Crystal; Space group; Method; Result
LaAlO₃; P3m1; SevenNet-0 (machine-learned potential); "volume of the conventional unit cell 70.61 Å³; number of atoms in the cell 5"
Sc₈Fe₂In₃Ga₃; I4/mmm; DFT (PBEsol); "cell volume 592.8 Å³; number of formula units Z 2"